CaAl2SiO6 in C2/c / r2SCAN / hole mass (at 16° from a) 2.1 m_e / hole mass (along b) 4.5 m_e / hole mass (at 16° from the normal to the ab plane) 6.3 m_e